Compound  Space group  Method  Result
NbMo7  P4/mmm  MS0  cell volume V (Z = 1) 126.4 Å³; volume per atom 15.80 Å³
KNaSeF6  R3  r2SCAN  cell volume V (hexagonal axes) 439.0 Å³; number of formula units Z 3; volume per atom 16.26 Å³